Calculated properties

Calculations on K3EuGe3O8(OH)2 (space group Pnma) with r2SCAN yield a mean net atomic charge of K from Bader analysis of 0.88 e, a mean net atomic charge of Eu from Bader analysis of 2.18 e, a mean net atomic charge of Ge from Bader analysis of 2.43 e, a mean net atomic charge of O from Bader analysis of -1.33 e and a mean net atomic charge of H from Bader analysis of 0.62 e.

Calculations on the (311) surface of L12 CrPt3 (space group Pm-3m) (5.8 Å film) with HSE06 yield a calculated VBM–CBM gap of 0.00 eV.